Computed values

W$_{24}$Mo$_7$Sn (Fm-3m), (331) face by r2SCAN → surface energy γ 3.40 J/m^2